Simulation summary

Ge4Si (P4_12_12), carriers: electrons, per-atom: 0.1
functional: r2SCAN
r2SCAN-calculated critical temperature for superconductivity at an electron doping level of 0.1 per atom: 7.0 K
superconducting T_c from an anisotropic r2SCAN calculation with 0.1 extra electrons/atom: 7.2 K
r2SCAN λ_ep at 0.1 e⁻/atom doping: 0.82
α²F-weighted log-average phonon energy from r2SCAN with 0.1 excess electrons per atom: 13.2 meV